Within r²SCAN, Na3BiPu2S6 [C2/m] is found to have a volume of 23.9 Å³ per atom.
RbGd₂CuSe₄ [No. 63] (calculated at 600 K) was studied in r²SCAN+rVV10, where its median free path (heat carriers) equals 16 nm, its median speed (heat carriers) equals 1.8 km/s and its median lifetime (heat carriers) equals 7.8 ps.
Within r²SCAN+rVV10, GeBrF [No. 11] is found to have a field gradient Vzz (Ge) of -12.8 ×10²¹ V/m², a field gradient's asymmetry (Ge) of 0.35, a quadrupole coupling size (Ge) of 60.5 MHz, a highest NQR line (Ge) of 9.99 MHz, a field gradient Vzz (Br) of 29.4 ×10²¹ V/m² and a field gradient's asymmetry (Br) of 0.19.
Within GGA-PBEsol, LaNbSi₃ [No. 194] is found to have a formation energy of -0.70 eV per atom.
RbCuHg₂I₆ [No. 1] was studied in r²SCAN+rVV10, where its quadrupole coupling size (Cu) equals 9.65 MHz and its highest NQR line (Cu) equals 5.16 MHz.
GeSi₂As₃ [No. 12] was studied in r²SCAN+rVV10, where its field gradient Vzz (Ge) equals -5.71 ×10²¹ V/m², its field gradient's asymmetry (Ge) equals 0.25, its quadrupole coupling size (Ge) equals 27.1 MHz and its highest NQR line (Ge) equals 4.49 MHz.
Within r²SCAN+U+rVV10 shifted to the HSE06 gap, Mg₂CoBr₆ [No. 162] is found to have a refractive index at long wavelengths of 1.88, an electronic permittivity of 3.54, a refractive index at 589 nm of 1.92, a birefringence at long wavelengths of 0.034, a birefringence at 589 nm of 0.037 and a Abbe number of 32.
Within r²SCAN, Mo₂Rh₄Pt₃ [No. 12] is found to have a colour CIELAB (L*) of 88, a colour CIELAB (a*) of 0.00, a colour CIELAB (b*) of 1 and a colour CIELAB (C*) of 1.
Within LDA, InSnBi [F-43m] is found to have a lowest optical phonon at the zone centre (negative if imaginary) of 69.34 cm⁻¹.
Zr₂Ta₃Rh [No. 194] was studied in r²SCAN, where its quadrupole coupling size (Ta) equals 563 MHz, its highest NQR line (Ta) equals 112 MHz, its field gradient Vzz (Rh) equals 2.26 ×10²¹ V/m² and its field gradient's asymmetry (Rh) equals 0.00.
Within r²SCAN+U, Mn2(HPO3)F2 [Pnma] is found to have a bulk modulus of 64 GPa.
Interstitial Sb (Sbᵢ) in chalcostibite CuSbS₂ (in the growth regime where the defect forms most readily) was studied in r²SCAN+rVV10 with HSE06 band edges (remark: further charges may be stable), where its formation energy with Fermi level at valence band top (charge +3) equals 0.49 eV, its formation energy with Fermi level at valence band top (charge +2) equals 1.89 eV, its formation energy with Fermi level at valence band top (charge +1) equals 1.73 eV, its formation energy with Fermi level at valence band top (charge 0) equals 2.69 eV and its formation energy with Fermi level at valence band top (charge -1) equals 3.58 eV.
Within r²SCAN, Y₂PdGe₃ [No. 69] is found to have a field gradient Vzz (Pd) of 3.77 ×10²¹ V/m², a field gradient's asymmetry (Pd) of 0.13, a quadrupole coupling size (Pd) of 60.1 MHz and a highest NQR line (Pd) of 18.0 MHz.
Within r²SCAN, Y2Cu4ZnSi3 [P-4m2] is found to have an interband ε2 (3 eV) of 12 and an interband ε2 (5 eV) of 8.7.
Within r²SCAN, MgZnO₂ [No. 122] is found to have a distance to the next valence band of 0.00 eV.
Within r²SCAN, Zr₃Co₂PtAl₃ [No. 189] is found to have a Neel temperature of 329 K and a mean field temperature of 465 K.
Within GGA-PBEsol, Hf₆CNO [No. 149] is found to have a density of states within about 0.2 eV of the Fermi level of 0.646 states/eV per atom.
the hexagonal InN (112̄0)/orthorhombic InGaN₂ (100) [wurtzite (11-20)] heterojunction was studied in r²SCAN+rVV10 with HSE06 band edges, where its valence offset (film less substrate) equals 0.07 eV and its conduction offset (film less substrate) equals -0.84 eV.
Within r²SCAN, Mg2CdZnS4 [I-42m] (at 300 K) is found to have a median free path (heat carriers) of 140 nm, a median speed (heat carriers) of 2.7 km/s and a median lifetime (heat carriers) of 50 ps.
Within r²SCAN, a (0 1 0)-oriented surface of anhydrite (CaSO₄) (terminated by 2 O over CaS, from the bulk band edges) is found to have a surface ionization energy of 7.67 eV.
Within r²SCAN+rVV10, RbPdSe [C2/m] is found to have a states at the Fermi level of 0.25 per eV per atom.
TaPt₃ [No. 139] was studied in vdW-DF-cx, where its density of states within about 0.2 eV of the Fermi level equals 0.343 states/eV per atom.
The (001) surface of SiO2 [C2/m] (ending in half a plane of O over 2 Si, from the bulk band edges) was studied in r²SCAN, where its surface ionization energy equals 9.68 eV. Measurements on SiO2 (amorphous) find a surface ionisation energy of 9.4 eV.
A Se-on-As antisite (Se_As) in HgGa₄As₄Se [No. 160] (Wyckoff site 3a, (x, y, z) = (0, 0, 0.05), atomic chemical potentials minimizing the defect formation energy) was studied in r²SCAN+rVV10 with HSE06 band edges, where its formation energy with Fermi level at valence band top (charge +1) equals -0.14 eV and its formation energy with Fermi level at valence band top (charge 0) equals 0.84 eV.
the Cu₃Sn(PO₄)₄(1 0 0) surface [No. 6] (terminated by 3 O over Cu, from the bulk band edges) was studied in HSE06, where its surface ionization energy equals 8.82 eV.
Within r²SCAN+rVV10, Y4SnTe3 [I4/mmm] is found to have a plasma frequency of 4.10 eV, a rms Fermi velocity of 7.04 ×10⁵ m/s, a resistivity times mean free path of 21.1 ×10⁻¹⁶ Ω m², a lowest plasma frequency of 3.75 eV, a highest plasma frequency of 4.27 eV and a resistivity times mean free path along best axis of 20.0 ×10⁻¹⁶ Ω m².
LaCuSnSeS₂ [No. 63] was studied in r²SCAN, where its mean Bader basin volume (La) equals 21.1 Å³, its mean Bader basin volume (Cu) equals 13.8 Å³, its mean Bader basin volume (Sn) equals 24.0 Å³, its mean Bader basin volume (Se) equals 30.5 Å³ and its mean Bader basin volume (S) equals 28.8 Å³.
ScRhAgIn [F-43m] was studied in r²SCAN, where its elastic constant (C11) equals 152 GPa, its elastic constant (C12) equals 113 GPa and its elastic constant (C44) equals 58.5 GPa.
FeCo [No. 227] was studied in r²SCAN, where its rms displacement along one axis at 0 K (Fe) equals 0.038 Å and its rms displacement along one axis at 0 K (Co) equals 0.038 Å.
Electrons in Ba2ZnGe2OS6 [P-421m] was studied in HSE06 with spin–orbit coupling, where its highest power factor over relaxation time (with a coefficient of at least 100 microvolt per K, 300 K) equals 2.2 ×10¹⁰ W/(m K² s), its highest power factor over relaxation time (with a coefficient of at least 100 microvolt per K, 600 K) equals 6.2 ×10¹⁰ W/(m K² s) and its highest power factor over relaxation time (with a coefficient of at least 100 microvolt per K, 900 K) equals 16 ×10¹⁰ W/(m K² s).
Within HISS, Pb incorporated on the In sublattice (Pb_In) in Ir₅In₂Sn₅ [No. 107] (1/6 substitution) (remark: doubtful: the average over energy may be far from the value at the Fermi level itself, and can even change the other way) is found to have a density of states within about 0.4 eV of the Fermi level of 0.316 states/eV per atom.
Ba₅Bi₂OS [No. 123] was studied in r²SCAN+rVV10, where its electron density of states mass equals 0.34 m_e, its effective density of conduction states at 300 K equals 4.9e+18 per cm³, its distance to the next conduction band equals 0.29 eV, its hole mass equals 0.31 m_e, its hole density of states mass equals 0.73 m_e and its effective density of valence states at 300 K equals 1.6e+19 per cm³.